Computed values

crystal  symmetry  system  theory  mean transverse strain ε_trans [%]
Fr4Na4Te3Se  I4mm  +3% uniaxial strain along [110]  DFT-HSE06  -0.770
rhombohedral lead silicide Pb3Si13  R3m  +3% uniaxial deformation along [0001]  DFT-r2SCAN  -0.610
YHBrI  P63mc  +2% uniaxial strain along [0001]  HSE06+D3  -0.055
trigonal SrCuO6I  P312  +0.75% uniaxial deformation along [1-100]  DFT-HSE06  -0.239
trigonal W4Se5Te3  P3m1  +1% uniaxial deformation along [1-100]  r²SCAN+rVV10  -0.181
rhombohedral magnesium indium oxide Mg2In2O5  R3m  -1.5% uniaxial deformation along [0001]  DFT-r2SCAN  0.353
tetragonal Ag-Cu-In compound Ag12CuIn3  P4/mmm  +2.4% uniaxial deformation along [110]  DFT-r2SCAN  -0.874
wurtzite BP  -  -3.6% uniaxial deformation along [0001]  DFT-r2SCAN  0.176